Calculations on Sr2MgMoO6 (P21/c) (at 300 K) with r²SCAN yield a lattice thermal conductivity within one 100 nm grain (a) of 2.4 W/(m K), a lattice thermal conductivity within one 100 nm grain (b) of 2.5 W/(m K) and a lattice thermal conductivity within one 100 nm grain (c) of 2.2 W/(m K).
Calculations on Ni2Sc2O7 (Fd-3m) (at 600 K) with r²SCAN+U yield a median free path (heat carriers) of 33 nm, a median speed (heat carriers) of 5.0 km/s and a median lifetime (heat carriers) of 5.5 ps.
With r²SCAN, we obtain for hexagonal Sr$_2$Au$_3$Sn$_6$ (P$\bar{6}$2m, #189) a colour CIELAB (L*) of 81, a colour CIELAB (a*) of 5, a colour CIELAB (b*) of 1 and a colour CIELAB (C*) of 5.
Calculations on orthorhombic S$_2$I$_2$O$_{11}$ (iodyl disulfate) (Pna2$_1$, #33) with r²SCAN yield a r2SCAN gap without the coupling of 3.42 eV.
Calculations on triclinic C$_{14}$H$_{28}$CoN$_2$O$_{16}$P$_4$ (P$\bar{1}$, #2) with r²SCAN+rVV10 yield a Curie Weiss temperature of -0.23 K.
With AM05, we obtain for monoclinic Al$_4$InNPAs$_3$ (Cm, #8) a hole mass (harmonic mean over directions) of 0.378 m_e.
With r²SCAN+SOC, we obtain for tetragonal BaH(OH) (P4/nmm, #129) a valence spin splitting of 0.00 meV, a valence spin splitting coefficient α of 0.00 eV Å, a conduction spin splitting of 0.00 meV and a conduction spin splitting coefficient α of 0.00 eV Å.
With r²SCAN+rVV10, we obtain for orthorhombic BaSm$_2$Te$_4$ (Pnma, #62) a shear modulus of 20.3 GPa, a Young's modulus of 52.3 GPa, a Poisson ratio of 0.29, a density of 6.16 g/cm³, a hydrostatic bulk modulus of 40.9 GPa and a universal anisotropy index of 0.21.
Calculations on orthorhombic Hg$_2$GeO$_4$ (Fddd, #70) with r²SCAN yield a nearest neighbours (Ge–O) of 1.76 Å and a nearest neighbours (Hg–O) of 2.06 Å.
With r²SCAN+rVV10, we obtain for monoclinic BaTiSe$_3$ (barium titanium selenide) (Cc, #9) an electron effective mass of 0.72 m_e.
With r²SCAN, we obtain for hexagonal Ti$_3$C$_2$As (P6$_3$/mmc, #194) a shear modulus of 99.4 GPa, a Young's modulus of 256 GPa, a Poisson ratio of 0.29, a density of 5.51 g/cm³, a hydrostatic bulk modulus of 203 GPa and a universal anisotropy index of 1.1.
With r²SCAN, we obtain for amorphous Zr55Al27Ni18 (remark: a learned potential made the glass) a harmonic heat capacity (500 K) of 0.357 J/(g K) and a harmonic heat capacity (600 K) of 0.360 J/(g K).
Calculations on Ni$_3$Ge(100) (Pm$\bar{3}$m) deposited on Ca$_3$Ti$_2$O$_7$(100) (Cmc2$_1$) with r²SCAN+rVV10 (remark: this method failed a lab check: work of separation) yield a work of separation of 1.56 J/m².
Calculations on rhombohedral B$_7$N$_2$P$_4$As (R3m, #160) with PET-OMat-S (machine-learned potential) yield an elastic constant C44 of 136.2 GPa, a Poisson's ratio (Hill average) of 0.216, a Vickers hardness (empirical estimate) of 17.98 GPa, a longitudinal speed of sound in a polycrystal of 9.776 km/s, a transverse speed of sound in a polycrystal of 5.886 km/s and an elastic Debye temperature of 886.7 K.
With r²SCAN, we obtain for tetragonal K$_4$PuF$_{10}$ (I4/m, #87) a states at Fermi level with spin-orbit coupling of 0.38 per eV per atom.
Calculations on monoclinic Eu$_2$Os$_2$Si$_2$B (C2/m, #12) with r²SCAN yield a states at Fermi level with spin-orbit coupling of 1.15 per eV per atom.